DFT results

Q: What does r²SCAN+rVV10 give for RhGaSe3 in R3m, rhombohedral?
A: The volume of the conventional unit cell (hexagonal axes, Z = 3) is 327.0 Å³.

Task: estimate the PBE+D3(BJ) result for SnSSe in C2/m, monoclinic.
Answer: unit cell volume 289.0 Å³ and number of atoms in the cell 12

Task: estimate the r2SCAN result for Rh4P5Te3 in R3, rhombohedral.
Answer: volume of the conventional unit cell (hexagonal axes) 639.7 Å³, number of formula units Z 3 and volume per atom 17.77 Å³

Q: What does r²SCAN+rVV10 give for BiAsTe3 in P21/m, monoclinic?
A: The volume of the conventional unit cell is 328.4 Å³ and the number of formula units Z is 2.